Calculated properties

r2SCAN+U+rVV10 run on Cs2NiMnBr6 in R-3m finished: on-site magnetic moment m_Mn = 4.51 Bohr magnetons
r2SCAN+rVV10 run on As2TeS2 in P21 finished: formation energy per atom = -0.11 eV per atom